Computed values

BiB3O3S3 [R3]; HSE06+D3; conventional cell volume (hexagonal axes, Z = 3): 515.4 Å³; volume per atom: 17.18 Å³
MgF2 [P42/mmc]; DFT-PBE; unit cell volume: 693.4 Å³; number of formula units Z: 6
Co5Al6 [Immm]; DFT-HSE06; volume of the unit cell (Z = 2): 263.3 Å³
O8Ru3Ta [R-3, No. 148]; DFT-r2SCAN; cell volume (hexagonal axes): 353.1 Å³; number of atoms in the cell: 36; volume per atom: 9.808 Å³
Bi3CsHg [Cmcm, No. 63]; r2SCAN+rVV10; cell volume V: 731.8 Å³; number of atoms in the cell: 20
AlCl4Cs [Pnma, No. 62]; DFT-PBEsol; volume of the unit cell (24 atoms): 769.5 Å³
Cl4Cs2FZn [P4/mmm, No. 123]; DFT-r2SCAN; conventional cell volume: 249.7 Å³; number of formula units Z: 1; volume per atom: 31.21 Å³
GaInNi2O5 [P-1, No. 2]; r2SCAN+U; volume of the conventional unit cell (72 atoms): 775.4 Å³
BaSbY [P4/nmm, No. 129]; PET-OMat-S (machine-learned potential); unit cell volume (6 atoms): 219.4 Å³
O29W10 [P2/m, No. 10]; RPBE; cell volume: 1130 Å³; number of atoms in the cell: 78; volume per atom: 14.49 Å³
CaOSeZn [P63mc, No. 186]; DFT-r2SCAN; volume of the conventional unit cell (8 atoms): 149.6 Å³
AsNi5Si [P4/mmm, No. 123]; HSEsol; conventional cell volume: 78.17 Å³; number of formula units Z: 1
Al5As4InSb2 [P3m1, No. 156]; SOGGA; conventional cell volume (12 atoms): 306.0 Å³
Cs2Mg5Pb3 [P4/nmm]; DFT-r2SCAN; cell volume V (20 atoms): 670.4 Å³
Si3CGe2 [I-4m2]; DFT (LDA); unit cell volume (Z = 2): 200.6 Å³
O3SnZn [R32, No. 155]; PBE+D3(BJ); volume of the conventional unit cell (hexagonal axes): 355.4 Å³; number of atoms in the cell: 30; volume per atom: 11.85 Å³
AsIn4P2Sb [P3m1, No. 156]; DFT-r2SCAN; cell volume V: 229.3 Å³; number of formula units Z: 1; volume per atom: 28.66 Å³
Mn3Sn [Fm-3m, No. 225]; DFT-PBEsol (remark: not the ground state); unit-cell volume: 218.9 Å³; number of formula units Z: 4; volume per atom: 13.68 Å³
Al2Mo2TaW3 [Pmm2, No. 25]; EAM (force field); volume of the unit cell (8 atoms): 135.0 Å³
Pd [Fm-3m, No. 225]; DFT-PBE; cell volume: 61.25 Å³; number of atoms in the cell: 4; volume per atom: 15.31 Å³
W4Ag [I4/mmm]; DFT-PBEsol; unit cell volume (10 atoms): 159.9 Å³; volume per atom: 15.99 Å³
BiNaO6Zr2 [Imm2, No. 44]; DFT-PBEsol; unit cell volume (20 atoms): 265.9 Å³; volume per atom: 13.30 Å³
As4Ge3 [P31c, No. 159]; DFT-r2SCAN; unit-cell volume: 701.6 Å³; number of formula units Z: 4
Al2Cu2S3Se [C2, No. 5]; B3PW91; cell volume: 312.0 Å³; number of atoms in the cell: 16